Q: What does PBEsol+DMFT give for hexagonal RuTi₅ (space group P6₃/mmc, no. 194)?
A: The largest lasting moment of a d shell in the paramagnet is 0.243 μB, the largest instantaneous moment of a d shell is 1.676 μB and the mass enhancement of the quasiparticles is 1.209.

Q: What does PBEsol+DMFT give for the tetragonal AlNNiSc (101) surface (space group P4/nmm, no. 129) (9.4 Å thick layer)?
A: The largest lasting moment of a d shell in the paramagnet is 0.184 μB, the largest instantaneous moment of a d shell is 0.969 μB and the mass enhancement of the quasiparticles is 1.205.

Q: What does PBEsol+DMFT give for tetragonal Br₂Cl₄CsMnTl (space group I-4m2, no. 119)?
A: The largest lasting moment of a d shell in the paramagnet is 3.291 μB and the largest instantaneous moment of a d shell is 3.499 μB.

Task: estimate the PBEsol+DMFT result for rhombohedral Ge₅Mn₁₂ (space group R32, no. 155).
Answer: largest lasting moment of a d shell in the paramagnet 1.947 μB and largest instantaneous moment of a d shell 2.646 μB

Task: estimate the PBEsol+DMFT result for GaNTi₂ MAX phase.
Answer: largest lasting moment of a d shell in the paramagnet 0.091 μB and largest instantaneous moment of a d shell 1.549 μB

Q: What does PBEsol+DMFT give for trigonal Ba₂MnSe₆Ti (space group P-3m1, no. 164) (biaxial ε∥ = +2.25%, (0001) plane) (remark: not the ground state)?
A: The largest lasting moment of a d shell in the paramagnet is 3.141 μB and the largest instantaneous moment of a d shell is 3.380 μB.

Task: estimate the PBEsol+DMFT result for trigonal CdCrF₆In (space group P312, no. 149) (fixed MoCdInF₆ cell).
Answer: largest lasting moment of a d shell in the paramagnet 2.941 μB and largest instantaneous moment of a d shell 3.022 μB

Task: estimate the PBEsol+DMFT result for Ni3In4 (space group C2/m).
Answer: largest lasting moment of a d shell in the paramagnet 0.061 μB, largest instantaneous moment of a d shell 0.966 μB and mass enhancement of the quasiparticles 1.244

Task: estimate the PBEsol+DMFT result for the MAX-phase CGaMo₂ (10-10) surface (5.3 Å thick layer).
Answer: largest lasting moment of a d shell in the paramagnet 0.236 μB, largest instantaneous moment of a d shell 1.805 μB and mass enhancement of the quasiparticles 1.158

Q: What does PBEsol+DMFT give for trigonal S₄Se₆Sn₄V (space group P3m1, no. 156)?
A: The largest lasting moment of a d shell in the paramagnet is 1.430 μB, the largest instantaneous moment of a d shell is 2.103 μB and the mass enhancement of the quasiparticles is 2.591.

Q: What does PBEsol+DMFT give for the tetragonal Mo₂O₆W (001) surface (space group P4₂/mnm, no. 136) (4.0 Å thick layer)?
A: The largest lasting moment of a d shell in the paramagnet is 0.192 μB, the largest instantaneous moment of a d shell is 1.665 μB and the mass enhancement of the quasiparticles is 1.194.

Q: What does PBEsol+DMFT give for Fe substituting for V (6-fold site) in Mo2V2STe7 (space group P3m1) (1 in 6)?
A: The largest lasting moment of a d shell in the paramagnet is 0.826 μB and the largest instantaneous moment of a d shell is 2.011 μB.